Simulation summary

Formula & Space group & Theory & Result \\
\hline
monoclinic Pd$_6$PtAg$_2$ & C2/m, no. 12 & r2SCAN & elastic constant (C44) 73.8 GPa; elastic constant (C55) 38.3 GPa; elastic constant (C66) 77.3 GPa; elastic constant (C15) 31.9 GPa; elastic constant (C25) 4.6 GPa; elastic constant (C35) -21.5 GPa \\
triclinic C$_{20}$H$_{40}$CoN$_4$O$_{12}$ & P$\bar{1}$, no. 2 & r2SCAN+rVV10 & elastic constant (C11) 17.8 GPa; elastic constant (C12) 8.6 GPa; elastic constant (C13) 7.2 GPa; elastic constant (C22) 24.4 GPa; elastic constant (C23) 2.4 GPa; elastic constant (C33) 50.6 GPa \\
orthorhombic Ca$_2$Pd$_3$P$_3$ & Immm, no. 71 & r2SCAN & elastic constant (C44) 57.0 GPa; elastic constant (C55) 42.1 GPa; elastic constant (C66) 40.9 GPa \\
monoclinic Ca$_2$RuP$_4$ & P2$_1$/c, no. 14 & r2SCAN & elastic constant (C44) 65.5 GPa; elastic constant (C55) 36.1 GPa; elastic constant (C66) 37.9 GPa; elastic constant (C15) 2.9 GPa; elastic constant (C25) -3.9 GPa; elastic constant (C35) -0.7 GPa \\